When Zr3V2Si3 (#193) is calculated with PBEsol, the magnetic moment is 0.00 μB/formula unit.

When MnPd2PtO6 (#65) is calculated with r²SCAN (remark: another spin order may be lower), the magnetic moment is 4.66 μB/formula unit.